{"formula": "PbSb2O6", "sg": "P-31m", "xc": "HSEsol", "unit-cell volume (9 atoms) [Å³]": 129.3}
{"formula": "Ac2MgHfO6 (actinium magnesium hafnium oxide)", "sg": "P2_1/c", "xc": "PBEsol", "unit-cell volume [Å³]": 269.4, "number of atoms in the cell": 20}
{"formula": "TaSiC2", "sg": "P6_3mc", "xc": "PBE", "unit-cell volume (Z = 2) [Å³]": 99.60}
{"formula": "MgAu2Sn", "sg": "P4/mmm", "xc": "PET-OMAD-S (machine-learned potential)", "unit-cell volume [Å³]": 75.80, "number of formula units Z": 1, "volume per atom [Å³]": 18.95}
{"formula": "Au2PbP2 (gold lead phosphide)", "sg": "Cmcm", "xc": "MACE-MPA-0 (machine-learned potential)", "unit-cell volume [Å³]": 434.3, "number of formula units Z": 4}
{"formula": "TaWCo4Al2 intermetallic", "sg": "P4/mmm", "xc": "TPSS", "remark": "doubtful", "unit-cell volume [Å³]": 102.2, "number of atoms in the cell": 8}
{"formula": "AgAlSiTe4", "sg": "I-4", "xc": "PET-OMAD-S (machine-learned potential)", "unit-cell volume [Å³]": 414.0, "number of atoms in the cell": 14, "volume per atom [Å³]": 29.57}
{"formula": "NbVPt2 intermetallic", "sg": "P4/mmm", "xc": "r²SCAN+rVV10", "unit-cell volume [Å³]": 59.88, "number of atoms in the cell": 4}
{"formula": "AgCuTi intermetallic", "sg": "P3m1", "xc": "optB88-vdW", "unit-cell volume [Å³]": 46.80, "number of atoms in the cell": 3, "volume per atom [Å³]": 15.60}
{"formula": "Pt2IrNiSi4", "sg": "Pm", "xc": "SevenNet-0 (machine-learned potential)", "unit-cell volume [Å³]": 115.4, "number of atoms in the cell": 8}
{"formula": "NbMo4PtAl2", "sg": "Pm", "xc": "PBEsol", "unit-cell volume (Z = 1) [Å³]": 122.2}
{"formula": "wurtzite boron monoarsenide", "xc": "PBEsol", "unit-cell volume [Å³]": 54.12, "number of atoms in the cell": 4, "volume per atom [Å³]": 13.53}
{"formula": "In2TeS", "sg": "Fmmm", "xc": "PBEsol", "unit-cell volume [Å³]": 897.8, "number of formula units Z": 8, "volume per atom [Å³]": 28.06}
{"formula": "dimolybdenum pentoxide (Mo2O5)", "sg": "P-1", "xc": "r²SCAN+U", "unit-cell volume (Z = 2) [Å³]": 216.4}
{"formula": "MgCoNi", "sg": "Cmcm", "xc": "r2SCAN", "unit-cell volume [Å³]": 313.7, "number of atoms in the cell": 24, "volume per atom [Å³]": 13.07}
{"formula": "WIr4 intermetallic", "sg": "I4/m", "xc": "PBEsol", "unit-cell volume (10 atoms) [Å³]": 143.5}
{"formula": "pyrochlore-type scandium pyrosilicate", "xc": "r2SCAN", "unit-cell volume [Å³]": 800.8, "number of atoms in the cell": 88}
{"formula": "Hf3Ru2Ir intermetallic", "sg": "P4/mmm", "xc": "PBEsol", "unit-cell volume [Å³]": 100.3, "number of atoms in the cell": 6}
{"formula": "AgPbSeF", "sg": "P4/nmm", "xc": "r2SCAN", "unit-cell volume [Å³]": 162.3, "number of atoms in the cell": 8, "volume per atom [Å³]": 20.28}
{"formula": "SnCSi6", "sg": "Pm", "xc": "GFN1-xTB (tight binding)", "unit-cell volume (Z = 1) [Å³]": 156.2}
{"formula": "LaH2I", "sg": "P-3m1", "xc": "vdW-DF3-opt2", "unit-cell volume (Z = 2) [Å³]": 163.5}
{"formula": "W3TiSe4Te4", "sg": "Pmm2", "xc": "r²SCAN+rVV10", "unit-cell volume [Å³]": 284.1, "number of formula units Z": 1}
{"formula": "Ni2Fe2Tc2O9", "sg": "P-3c1", "xc": "r²SCAN+U", "unit-cell volume (30 atoms) [Å³]": 312.0, "volume per atom [Å³]": 10.40}
{"formula": "rutile NiF2", "sg": "P42/mnm", "xc": "r2SCAN", "unit-cell volume [Å³]": 66.06, "number of formula units Z": 2}
{"formula": "Ca3PbS4 (calcium lead sulfide)", "sg": "Pmmm", "xc": "r²SCAN+rVV10", "unit-cell volume (8 atoms) [Å³]": 190.5, "volume per atom [Å³]": 23.81}
{"formula": "SbAs3O6", "sg": "P212121", "xc": "PBEsol", "unit-cell volume (Z = 4) [Å³]": 634.4}
{"formula": "sodium monoxide (Na2O)", "sg": "Pnma", "xc": "revPBE+D3", "unit-cell volume [Å³]": 158.1, "number of formula units Z": 4}
{"formula": "BaPdPtGa5 intermetallic", "sg": "Imm2", "xc": "r2SCAN", "unit-cell volume [Å³]": 317.1, "number of formula units Z": 2}
{"formula": "ε-elemental iron", "xc": "LDA", "unit-cell volume [Å³]": 19.20, "number of atoms in the cell": 2}
{"formula": "Ca3Ta2N4 (calcium tantalum nitride)", "sg": "P-3m1", "xc": "PBEsol", "unit-cell volume [Å³]": 124.6, "number of atoms in the cell": 9}
{"formula": "Y2SiSe", "sg": "R-3m", "xc": "PBEsol", "unit-cell volume (hexagonal axes) [Å³]": 284.9, "number of atoms in the cell": 12, "volume per atom [Å³]": 23.74}
{"formula": "TiCl2I2", "sg": "Cmmm", "xc": "r²SCAN+D3(BJ)", "unit-cell volume [Å³]": 297.6, "number of formula units Z": 2, "volume per atom [Å³]": 29.76}